DFT results

According to r2SCAN+rVV10, amorphous SiZnOx (Si:Zn = 82:18) (remark: a learned potential made the glass; this method failed its lab check; its conductivities tend to be low) has a κ at 300 K in the Allen-Feldman model of 0.849 W/mK and a thermal diffusivity D at T = 300 K of 0.484 mm²/s.